Computed values

Hf2TaZn (P4/mmm) by DFT (r2SCAN) => hafnium electric field gradient (V_zz) 3.32 ×10²¹ V/m², hafnium electric field gradient (EFG) asymmetry parameter 0.00, Hf NQCC (absolute value) 271 MHz, highest pure quadrupole resonance frequency of hafnium 58.0 MHz, tantalum electric field gradient (V_zz) 19.7 ×10²¹ V/m², tantalum electric field gradient (EFG) asymmetry parameter 0.00